First-principles data

At the r2SCAN+rVV10 level, rhombohedral lanthanum aluminate (011̄2) grown on nickel (100) (remark: an idealized interface; this method failed its lab check) shows a relaxed-ion inverse interface capacitance of 2.0 m²/F and a ΔEOT (relaxed ions) of 0.7 Å.
According to r2SCAN+rVV10, ScAlN₂ (110) grown on nickel monoaluminide (110) (remark: an idealized interface; this method failed its lab check) has a relaxed-ion inverse interface capacitance of -0.2 m²/F and a ΔEOT (relaxed ions) of -0.1 Å.